Calculations on Pt$_2$TiHfCa (space group I$\bar{4}$m2, no. 119) with DFT (r2SCAN) yield an EFG tensor eigenvalue V$_{zz}$ for Ti of 2.58 ×10²¹ V/m², a η of the EFG at Ti of 0.00, a modulus of the titanium nuclear quadrupole coupling e²Qq/h of 15.4 MHz and a position of the highest-frequency peak in the titanium NQR spectrum of 3.30 MHz.
Calculations on MgCoSb6 (space group Pn-3) with r²SCAN+rVV10 yield a net spin moment of 0.00 μB/atom.
With DFT (r2SCAN), we obtain for SnGa$_5$Y$_3$O$_{14}$ (space group P321, no. 150) an E$_f$ of -2.63 eV atom⁻¹.
With DFT (r2SCAN), we obtain for ZrHfO$_4$ (space group I4$_1$md, no. 109) (at 300 K) a frequency ω at which the normalized cumulative κ$_L$ reaches 50% of 143 cm^-1 and a frequency ω at which the normalized cumulative κ$_L$ reaches 90% of 488 cm^-1.